Calculated properties

1. VHfTaTe6 (space group R3): rev-vdW-DF2 (remark: another spin order may be lower) total spin moment 1.69 μB per formula unit
2. AgZnGaTe3 (space group C2221): r²SCAN+rVV10 total spin moment 0.00 μB per formula unit